{"compound": "CaAg", "space_group": "P4/mmm", "method": "PW91", "DOS near EF (about ±0.4 eV) [states/eV per atom]": 0.667}
{"compound": "WCaN2", "space_group": "P63/mmc", "method": "DFT (PBE)", "ρ_calc [g/cm^3]": 9.19, "E_coh [eV per atom]": 6.13}
{"compound": "MgSiS4", "space_group": "C2/m", "method": "DFT (r2SCAN)", "net magnetic moment μ [μB per atom]": 0.00}
{"compound": "vanadium(IV) oxide(M1)", "method": "r2SCAN+U", "modulus of rigidity [GPa]": 93.4, "Young's modulus (Y) [GPa]": 245}
{"compound": "brucite (MgH2O2)", "experiment": "formation enthalpy = -924.54 kJ/mol, or -1.9164 eV/atom (298.15 K)", "method": "DFT (LDA)", "heat of formation [eV per atom]": -2.11}
{"compound": "TiNa2As2", "space_group": "Ibam", "method": "r2SCAN+rVV10", "ρ_calc [g/cm^3]": 3.21, "E_hull (compound itself excluded from the hull) [meV/atom]": 78, "E_coh [eV per atom]": 3.36}
{"compound": "Mg3Ca3Sb4", "space_group": "R3m", "method": "DFT (r2SCAN)", "ρ_calc [g/cm^3]": 3.83, "E_coh [eV per atom]": 3.07}
{"compound": "GeO2 grown in a hydrogen ambient (10^−0.5 bar, 1100 °C, anion share 0.9) with Al at a doping level of 10^18.3 cm⁻³", "method": "VASP (PBEsol with hybrid band edges)", "remark": "hydrogen from H2 or its compound with the anion, whichever gives it the lower chemical potential", "acceptor depth [eV]": 0.313}
{"compound": "β-elemental tin", "system": "+3% biaxial strain in the (001) plane", "experiment": "Sn (β-Sn, I41/amd): highest zone-centre phonon = 126.6 cm⁻¹ (Γ5 mode, zero-pressure value of fit to pressure data, Raman spectroscopy)", "method": "SevenNet-0 (machine-learned potential)", "remark": "without LO-TO splitting", "highest Γ-point phonon frequency [cm⁻¹]": 68}
{"compound": "CaYSe2", "space_group": "P4/mmm", "method": "DFT (r2SCAN)", "heat of formation [eV per atom]": -2.15}
{"compound": "YIrH3", "space_group": "Pm-3m", "method": "DFT (PBEsol)", "net magnetic moment μ [μB per atom]": 0.00}
{"compound": "Bi2Pb5Hg", "space_group": "Pmmm", "method": "PBEsol, quasi-harmonic to first order", "average linear thermal expansion coefficient at 300 K (PBEsol) [10⁻⁶/K]": 28.7, "average Grüneisen parameter at 300 K (PBEsol)": 2.95, "PBEsol temperature derivative of pressure at constant volume at 300 K [MPa/K]": 4.17}